Compound & Space group & Method & Mean surface energy of the equilibrium morphology [J/m^2] & Area fraction of the dominant facet family in the Wulff shape [%] & ECS flatness & Equilibrium crystal shape (ECS) elongation & Sphericity of the equilibrium crystal shape & Formation energy ΔE$_{f}$ for a 5 nm crystallite [eV atom⁻¹] \\
\hline
Ti$_{2}$TaC$_{3}$ & No. 164 & r²SCAN & 1.68 & 100 & 1 & 1 & 0.81 & -0.766 \\
Ti4Ta2Sn3C4 & P-6m2 & r²SCAN & 1.00 & 58 & 2.55 & 1 & 0.75 & -0.588 \\